Calculated properties

Compound	Space group	Theory	Surface ionisation energy by G0W0 [eV]	Surface electron affinity by G0W0 at the most stable face [eV]
KTlCO₃(0001)	P3̄m1, no. 164	band alignment in G0W0 (on r²SCAN's bands)	6.48	2.34